Calculated properties

AlLaLi2O4 (space group No. 121) by r2SCAN meta-GGA → energy above hull (E_hull) 23 meV/atom, E_coh per atom 5.75 eV per atom, crystal density 4.50 g/cc
Cd2HgSe3 (space group No. 9), selenium monovacancy (VSe), lattice site 4a (0.37 0.42 0.12), growth environment most favourable for its incorporation by r²SCAN+rVV10 with HSE06 band edges (remark: further charges may be stable) → charge-state +2 formation energy (EF at the VB maximum) 0.24 eV, charge-state 0 formation energy (EF at the VB maximum) 1.57 eV
TiV2NbO8 (space group C222) by AM05 → net magnetization 0.25 μB per atom
GaNaGe2O6 pyroxene, mobile holes (h⁺) by HSE06 + SOC → thermopower S with 1e+18 carriers/cm³ at 900 K 834 uV/K, thermopower S with 1e+19 carriers/cm³ at 900 K 636 uV/K, thermopower S with 1e+20 carriers/cm³ at 900 K 438 uV/K, thermopower S with 1e+21 carriers/cm³ at 900 K 242 uV/K
Sn3Pb3S2Se4(10-10) slab (space group No. 164), 7.3 Å slab by HISS → theoretical band gap 1.29 eV
Pt6RhCo (space group No. 123) by r2SCAN meta-GGA → worst-axis resistivity scaling figure of merit ρ0 × λ 7.53 ×10⁻¹⁶ Ω m², degree of transport spin polarisation 5 %
LuRbP2S6 (space group No. 2) by r2SCAN meta-GGA → S 3p PDOS per atom integrated over occupied states 4.6, centroid of the occupied S 3p PDOS (E_VBM = 0) -2.07 eV
ZnSr2SbAs (space group No. 36) by r²SCAN+rVV10 and r²SCAN → electron Fröhlich coupling constant 1.02, electron polaron binding energy 21 meV, effective mass of the electron polaron 0.68 m_0, dimensionless Fröhlich hole–phonon coupling constant 0.703, h⁺ polaron binding energy 14 meV, polaron-renormalised hole mass 0.25 m_0
AlSr2Si2 (space group No. 12) by r2SCAN meta-GGA → bare conduction-electron plasma energy Ep 2.36 eV, lowest bare plasma energy over all polarisations 1.67 eV, lowest-energy plasmon 12.61 eV, solar absorptance of an opaque sample 57 %, daylight transmittance of a 10 nm film 34 %, hyperbolic window width 0.00 eV
Hg2Mg3Te5 (space group No. 119) by r2SCAN meta-GGA → c13 32.98 GPa, c33 47.65 GPa, c44 19.50 GPa, Poisson's ratio (Voigt–Reuss–Hill average) 0.340, polycrystalline longitudinal sound velocity 3.260 km s⁻¹, shear sound speed (polycrystalline) 1.604 km s⁻¹
CaNbF6 (space group P-1) by r2SCAN meta-GGA → effective density of states in the valence band at 300 K 2.2e+21 cm^-3
ZnFe3 (space group No. 225) by HSE06 hybrid DFT → density of electronic states g(E) within roughly 0.2 eV on either side of the Fermi level 0.248 states/eV per atom, spin polarization P close to the Fermi level -8.77 %, maximum atom-resolved spin moment 2.981 μ_B